First-principles data

CuInSn2O6 (R3); MACE-MPA-0 (machine-learned potential); unit-cell volume (hexagonal axes, Z = 3): 383.8 Å³